{"compound": "AgSr2LiP2", "space_group": "P-6m2", "method": "GW (G0W0 from r2SCAN)", "calculated band gap Eg [eV]": 1.3}
{"compound": "lanthanum heptatantalate", "space_group": "P-6c2", "method": "r2SCAN", "remark": "signs depend on the cell's orientation", "r22 (ionic) [pm/V]": -0.46}
{"compound": "Ga2Pd2MgSr", "space_group": "P-3m1", "method": "r2SCAN", "Sr-site Vzz [×10²¹ V/m²]": -3.15, "(Vxx − Vyy)/Vzz at the Sr site": 0.00, "magnitude of the Sr quadrupole coupling constant [MHz]": 23.2, "highest Sr NQR frequency [MHz]": 3.87, "Mg-site Vzz [×10²¹ V/m²]": 1.32, "(Vxx − Vyy)/Vzz at the Mg site": 0.00}
{"compound": "Mn2Cu3Ge", "space_group": "P63/mmc", "method": "r2SCAN", "number of 4p electrons per germanium atom in filled states": 3.7, "DOS-weighted average of E − EF over occupied Ge 4p states [eV]": -4.14}
{"compound": "RuFeLa2As2O2", "space_group": "P-4m2", "method": "r2SCAN", "magnitude of the As quadrupole coupling constant [MHz]": 11.4, "highest As NQR frequency [MHz]": 5.75}
{"compound": "C16H8Br2N2", "space_group": "Cc", "method": "r2SCAN+rVV10", "number of 2p electrons per carbon atom in filled states": 2.7, "occupied C 2p band center relative to the valence band maximum [eV]": -5.02, "number of 1s electrons per hydrogen atom in filled states": 0.7, "occupied H 1s band center relative to the valence band maximum [eV]": -6.04, "number of 2p electrons per nitrogen atom in filled states": 3.5, "occupied N 2p band center relative to the valence band maximum [eV]": -3.78}
{"compound": "hexagonal La2O3", "space_group": "P-3m1", "system": "Sr on La's site next to Sr on La's site", "method": "PBE0", "remark": "the host may rearrange around Sr_La–Sr_La(0)", "binding energy of the complex (energy released on pairing) for Sr_La⁰ + Sr_La⁰ -> (Sr_La-Sr_La)⁰ [eV]": 1.37}
{"compound": "zinc-blende manganese monotelluride(100) surface", "method": "r2SCAN", "remark": "may be polar", "surface energy σ [J m-2]": 1.4}
{"compound": "film of LaTe(100) (Fm-3m) on RuSi(100) (P213)", "method": "r2SCAN+rVV10", "remark": "this method failed a lab check: work of separation", "ideal work of separation (W_sep) [J m-2]": 2.64}
{"compound": "C16H12Cl2CoN8", "space_group": "P-1", "method": "r2SCAN+rVV10", "net spin moment [Bohr magnetons per atom]": 0.1}
{"compound": "Mg6PdPt5", "space_group": "Cmmm", "method": "r2SCAN", "number of 4d electrons per palladium atom in filled states": 9.6, "DOS-weighted average of E − EF over occupied Pd 4d states [eV]": -3.21, "number of 5d electrons per platinum atom in filled states": 9.4, "DOS-weighted average of E − EF over occupied Pt 5d states [eV]": -3.31}
{"compound": "RbAlI4O12", "space_group": "C2", "method": "SOGGA", "remark": "doubtful", "direction-averaged hole mass mh (harmonic mean) [m₀]": 2.658}
{"compound": "BiInO3(110) (Pna21) contacted by VN(100) (Fm-3m)", "method": "r2SCAN+rVV10 with HSE06 band edges", "remark": "this method failed a lab check: a barrier's change between two metals on one substrate", "Schottky barrier Φp [eV]": 2.56}
{"compound": "GdPd", "space_group": "Cmcm", "method": "vdW-DF2", "formation enthalpy [eV atom⁻¹]": -1.0, "measured": "formation enthalpy -165 kJ/mol, or -0.856 eV/atom (298 K, high temperature calorimetry)"}
{"compound": "MgK6O4", "space_group": "P63mc", "method": "r2SCAN", "density-of-states mass of conduction electrons [m₀]": 0.58, "effective density of states in the conduction band at room temperature [cm^-3]": 1.1e+19, "CB1–CB2 separation [eV]": 1.52, "hole effective mass mp* [m₀]": 4.1, "effective hole mass for density of states calculations [m₀]": 3.7, "effective valence band density of states (300 K) [cm^-3]": 1.8e+20}
{"compound": "ordered MgTe0.25Se0.75(11-20) surface", "space_group": "R3m", "system": "Mg4TeSe3 termination above Mg4TeSe3, from the bulk band edges", "method": "r2SCAN+rVV10", "surface IP [eV]": 5.6}